DFT results

| crystal | space group | functional | result |
|---|---|---|---|
| Pd6AgAl2 | Fmmm, no. 69 | SCAN+rVV10 | cell volume (Z = 4) 522.2 Å³; volume per atom 14.51 Å³ |
| CuInSn | P4/nmm, no. 129 | WC | conventional cell volume (6 atoms) 129.4 Å³ |